DFT results

1. a-Ge0.41Sb0.27S0.25Te0.07: r2SCAN with HSE06's shift (remark: a learned potential made the glass) index of refraction (n) for 1550 nm light 4.522
2. monticellite (MgCaSiO4) (Pnma), neutral V_{O} center, site 4c at 0.42 0.25 0.25, O-rich: r²SCAN energy of formation with atoms fixed at their unrelaxed positions 6.54 eV, Δμ_tot 0.0 μ_B
3. K2Sr3Mn2P6O21 (P2_1): r2SCAN+U energy above the convex hull 6 meV per atom, crystal density 3.36 g cm⁻³
4. Np2Ra3N6 (I4/mmm): r²SCAN density of states at the Fermi level with spin-orbit coupling 0.48 per eV per atom
5. HgCs2Se2 (Pbam), at 300 K: r2SCAN+rVV10 ω at 50% κph accumulation 21 1/cm, ω at 90% κph accumulation 57 1/cm
6. AlVTi2C (P4/mmm): r²SCAN logarithmic volume derivative of the magnetic moment 2.09, inverse volume compressibility 165 GPa
7. amorphous As38In12Te50: r2SCAN+rVV10 (remark: a learned potential made the glass; this method failed its lab check; its conductivities tend to be low) vibrational thermal conductivity at 600 K in the Allen–Feldman model 0.133 W/(m·K)
8. Zr2Br3Cl3 (Pm): r2SCAN+rVV10 effective electron mass at 15° to the ab-plane normal 1.1 m_e, electron m* at 15° relative to the a axis 2.5 m_e, me*[010] 4.1 m_e
9. Sn2SSeTe2 (P3m1), +1% biaxial strain in the (0001) plane: r2SCAN+D3(BJ) wavenumber of the lowest-lying optical phonon at the Brillouin zone centre (negative if imaginary) 25.05 1/cm
10. As2Se2S (R3m), electron transport: HSE06 + spin-orbit coupling maximum power factor per unit relaxation time (PF/τ) for Seebeck magnitudes ≥ 100 μV/K at room temperature 10 ×10¹⁰ W/(m K² s)
11. C8H4O4Sn (C2): r2SCAN+rVV10 energy above the convex hull 233 meV per atom, atomisation energy per atom 5.54 eV per atom, crystal density 2.50 g cm⁻³, DFT+SOC formation energy -0.486 eV per atom
12. ZnGaInO4 (P2/m), nearest-neighbor V_{O}–N_{O} pair, an ordered alloy: PBE0 (remark: N_O–v_O(+6) may not be converged; the host may rearrange around N_O–v_O(+4); N_O–v_O(+4) may not be converged) transition level (+6/+4) above Ev 0.93 eV